Q: What does r²SCAN+rVV10 give for CaY5As6 (space group C2/m)?
A: The EFG Vzz (Ca) is -0.03 ×10²¹ V/m².

Task: estimate the HSE06 with spin–orbit coupling result for p-type carriers in CeHf3O8 (space group P1).
Answer: S at carrier concentration 1e+18 cm⁻³ and T = 600 K 758 μV K⁻¹, S at carrier concentration 1e+19 cm⁻³ and T = 600 K 560 μV K⁻¹, S at carrier concentration 1e+20 cm⁻³ and T = 600 K 364 μV K⁻¹ and S at carrier concentration 1e+21 cm⁻³ and T = 600 K 185 μV K⁻¹